Calculated properties

With DFT (PBEsol), we obtain for MgHgS2 in P-4m2 (+1% biaxial strain in the (001) plane) a polycrystalline longitudinal sound velocity of 3.970 km/s, a transverse acoustic velocity vT in polycrystalline form of 1.823 km/s and a Debye characteristic temperature from elastic data of 212.1 K.

Calculations on hafnium germanide (Hf3Ge) in No. 223 with PET-OMAD-S (machine-learned potential) yield a polycrystalline longitudinal sound velocity of 3.709 km/s, a transverse acoustic velocity vT in polycrystalline form of 1.972 km/s and a Debye characteristic temperature from elastic data of 244.0 K.